formula & space group & method & result \\
\hline
Fe2 Mn1 N3 & Imm2 & DFT (r2SCAN) & volume of the unit cell (12 atoms) 130.1 Å³ \\
Co2 Ni1 Si6 & C2/c & MACE-MPA-0 (machine-learned potential) & conventional cell volume 470.7 Å³; number of atoms in the cell 36 \\
Al7 Co2 Mn2 & C2/m & DFT (r2SCAN) & volume of the conventional unit cell 300.1 Å³; number of atoms in the cell 22 \\
In4BSb5 & R-3m & DFT (r2SCAN) & conventional cell volume (hexagonal axes, Z = 3) 771.1 Å³; volume per atom 25.70 Å³ \\
3R-copper indium oxide & - & DFT (r2SCAN) & unit cell volume (hexagonal axes, 12 atoms) 164.1 Å³ \\
Ge3 Si4 Sn1 & Pm & DFT (PBE) & volume of the conventional unit cell 185.8 Å³; number of formula units Z 1 \\
Ge1 Se1 Sn1 Te1 & R3m & DFT (PBEsol) & cell volume V (hexagonal axes, 12 atoms) 316.1 Å³ \\
CdH2 & Fm-3m & r2SCAN+D3(BJ)-ATM & cell volume 127.7 Å³; number of formula units Z 4 \\